According to r2SCAN+U, Mg2CrTa2O8 (P-1, #2) has an electron effective mass mn* (density of states) of 7.2 m_e, an effective density of states at the conduction band edge at 300 K of 4.9e+20 per cm³, a CB1–CB2 separation within the CBM spin channel of 0.30 eV, a valence band DOS mass of 23 m_e, an effective density of states for holes at T = 300 K of 2.8e+21 per cm³ and a separation of the two highest valence bands in the VBM spin channel of 0.97 eV. At the r2SCAN+rVV10 level, Tl3Cr2O8 (R-3m) shows an electron effective mass mn* (density of states) of 6.6 m_e, an effective density of states at the conduction band edge at 300 K of 4.2e+20 per cm³, a CB1–CB2 separation within the CBM spin channel of 1.42 eV, a hole effective mass mp* of 6.2 m_e, a valence band DOS mass of 7.5 m_e and an effective density of states for holes at T = 300 K of 5.1e+20 per cm³.